DFT results

Crystal, Symmetry, Theory, Cell volume V (12 atoms) [Å³], Volume per atom [Å³]
CuGe2SSe2, P3m1, PBEsol, 220.5, 18.37